Simulation summary

Compound	Symmetry	Theory	Valence split off energy [eV]	Valence spin splitting [meV]	Valence spin splitting coefficient α [eV Å]	Conduction spin splitting [meV]	Conduction spin splitting coefficient α [eV Å]
BeHg3Se4	No. 121	r2SCAN + SOC	0.29	0.00	0.11	1	0.22
scandium(III) selenide	No. 15	r2SCAN + SOC	0.42	0.00	0.00	0.00	0.00